{"compound": "Ba3Ir2Zn", "space_group": "P21/c", "method": "r²SCAN", "bare plasma frequency ω_pl [eV]": 1.36, "square root of the mean-square Fermi velocity [×10⁵ m/s]": 2.33, "resistivity–mean free path product (ρλ) [×10⁻¹⁶ Ω m²]": 69.7, "min. plasma freq. [eV]": 0.95, "maximum Drude plasma frequency [eV]": 1.85, "ρλ product along the best axis [×10⁻¹⁶ Ω m²]": 39.1}